DFT results

Calculations on Hf2N2Se (P63/mmc) (+0.75% biaxial strain in the (0001) plane) with DFT-PBEsol yield a lowest optical phonon at the zone centre (negative if imaginary) of 52.97 cm⁻¹.
Calculations on MnB12H12 (C2/m) with r²SCAN+rVV10 yield an electron mass (along b) of 3.3 m_e, an electron mass (at 2° from a) of 5.1 m_e and an electron mass (at 2° from the normal to the ab plane) of 14 m_e.